We ran r2SCAN+rVV10 on Bi2 Cs3 K2 Rb1 (P3m1) (remark: may be too low, without LO-TO splitting) and found that its high-frequency edge of the phonon DOS is 114 cm-1.
When Li2 Na1 O4 P1 (Pnma) is calculated with r2SCAN, the high-frequency edge of the phonon DOS is 1135 cm-1, the frequency of the highest longitudinal optical (LO) mode at the Γ point is 1135 cm-1, the average phonon frequency is 462 cm-1, the Debye temperature from the mean phonon frequency is 886 K, the max. phononic bandgap width is 294 cm-1 and the zero-point energy (ZPE) is 85.9 meV atom⁻¹.
We ran r2SCAN+rVV10 on tetradymite (Bi₂Te₂S) and found that its high-frequency edge of the phonon DOS is 231 cm-1, its frequency of the highest longitudinal optical (LO) mode at the Γ point is 228 cm-1, its average phonon frequency is 101 cm-1, its Debye temperature from the mean phonon frequency is 194 K, its max. phononic bandgap width is 0 cm-1 and its zero-point energy (ZPE) is 18.8 meV atom⁻¹.